Simulation summary

Task: estimate the vdW-DF-cx result for SrCaO2 (P4/mmm).
Answer: conventional cell volume 61.80 Å³ and number of formula units Z 1

Task: estimate the GGA-PBEsol result for tetragonal lithium platinum germanide (Li₃PtGe₃) (P4̄m2).
Answer: conventional cell volume (Z = 1) 107.5 Å³

Task: estimate the PET-OMat-S (machine-learned potential) result for tetragonal WCu intermetallic (P4/nmm).
Answer: conventional cell volume (Z = 2) 57.31 Å³

Q: What does HSE give for CsNaOsO4 (I-4)?
A: The conventional cell volume (14 atoms) is 336.5 Å³.

Task: estimate the EAM (force field) result for monoclinic Fe₉CoPt₂ intermetallic (P2/m).
Answer: conventional cell volume (Z = 1) 138.2 Å³

Q: What does r²SCAN give for orthorhombic tungsten oxide (WO₂) (Pbcn)?
A: The conventional cell volume (Z = 4) is 131.8 Å³.

Task: estimate the r2SCANh result for monoclinic Zn₈Al₈BiAs₇S₈ (Cm).
Answer: conventional cell volume (64 atoms) 1390 Å³ and volume per atom 21.72 Å³

Q: What does AM05 give for tetragonal Ta₂Cd intermetallic (I4/mmm)?
A: The conventional cell volume (Z = 2) is 110.7 Å³.

Q: What does r2SCAN+rVV10 give for Sc2Al2BiSb (I4mm)?
A: The conventional cell volume (12 atoms) is 265.8 Å³.

Q: What does r²SCAN give for full-Heusler Ru₂HfSn?
A: The conventional cell volume (Z = 4) is 262.6 Å³.

Task: estimate the r²SCAN result for tetragonal magnesium lanthanum gallium nitride (MgLa₂GaN) (P4/mmm).
Answer: conventional cell volume (Z = 1) 113.9 Å³

Q: What does r2SCAN+rVV10 give for double perovskite Cs2NaFeCl6 (Fm-3m)?
A: The conventional cell volume is 1078 Å³, the number of formula units Z is 4 and the volume per atom is 26.96 Å³.

Task: estimate the r²SCAN result for orthorhombic NiAg₂CuSn₂ intermetallic (Immm).
Answer: conventional cell volume (Z = 2) 215.0 Å³

Task: estimate the PET-OMat-S+D3(BJ) (machine-learned potential) result for orthorhombic In₂Al₂GaP₄As (Imm2).
Answer: conventional cell volume 452.9 Å³, number of formula units Z 2 and volume per atom 22.64 Å³

Task: estimate the GGA-PBEsol result for rhombohedral Bi (R-3m).
Answer: conventional cell volume (hexagonal axes, 6 atoms) 209.1 Å³

Task: estimate the r²SCAN result for rhombohedral Ag₂YTe₂I (R3m).
Answer: conventional cell volume (hexagonal axes) 594.2 Å³ and number of formula units Z 3

Q: What does r2SCAN+rVV10 give for Cs2Si2S5 (I-42m)?
A: The conventional cell volume (36 atoms) is 1197 Å³.

Q: What does HSE give for orthorhombic rubidium copper iodide (Rb₃CuI₂) (Immm)?
A: The conventional cell volume is 607.4 Å³ and the number of atoms in the cell is 12.

Q: What does r2SCAN+rVV10 give for triclinic B₂TeS₂ (P1̄)?
A: The conventional cell volume (Z = 12) is 1141 Å³ and the volume per atom is 19.02 Å³.

Q: What does r²SCAN give for CsCl-type TlBr?
A: The conventional cell volume (Z = 1) is 63.78 Å³.

Q: What does GGA-PBEsol give for orthorhombic FeCoPtNi intermetallic (Pmmm)?
A: The conventional cell volume is 47.97 Å³ and the number of formula units Z is 1.

Q: What does r2SCAN+rVV10 give for orthorhombic potassium lithium iron phosphide (K₂LiFe₃P₄) (Ibam)?
A: The conventional cell volume (Z = 4) is 792.4 Å³.

Q: What does r²SCAN give for tetragonal thorium uranium carbide (ThUC₂) (I4₁/amd)?
A: The conventional cell volume is 278.6 Å³, the number of formula units Z is 4 and the volume per atom is 17.41 Å³.

Task: estimate the PBE+U result for tetragonal potassium magnesium nickel fluoride (K₃MgNi₂F₉) (P4/mmm).
Answer: conventional cell volume (15 atoms) 200.9 Å³

Task: estimate the r²SCAN result for triclinic barium strontium beryllium oxide (Ba₃Sr₃Be₂O₈) (P1).
Answer: conventional cell volume (16 atoms) 257.8 Å³

Q: What does PBE+U give for monoclinic copper scandium aluminum oxide (Cu₂ScAlO₄) (C2/m)?
A: The conventional cell volume (Z = 2) is 188.1 Å³.

Task: estimate the r²SCAN result for orthorhombic PtNi₂GeSi₂ (Pmm2).
Answer: conventional cell volume 157.0 Å³ and number of atoms in the cell 12

Q: What does r2SCAN+rVV10 give for orthorhombic KBF₄ (Cmcm)?
A: The conventional cell volume is 361.4 Å³ and the number of formula units Z is 4.

Task: estimate the GGA-PBEsol result for A15 Mo.
Answer: conventional cell volume 124.9 Å³ and number of atoms in the cell 8

Task: estimate the HSE result for orthorhombic In₂GaBP₄ (Aem2).
Answer: conventional cell volume (Z = 4) 644.0 Å³

Q: What does r2SCAN+rVV10 give for tetragonal Cr₂IrAu₅ intermetallic (I4/mmm)?
A: The conventional cell volume (16 atoms) is 257.2 Å³ and the volume per atom is 16.07 Å³.

Task: estimate the r2SCAN0 result for nickelphosphide (Ni₃P).
Answer: conventional cell volume (Z = 8) 339.8 Å³ and volume per atom 10.62 Å³